First-principles data

Pb6S3Se2Te [P4/mmm] | GGA-PBE | unit cell volume (12 atoms): 361.4 Å³
B2 PdCu [Pm-3m] | CHGNet 0.3.0 (machine-learned potential) | conventional cell volume (2 atoms): 27.39 Å³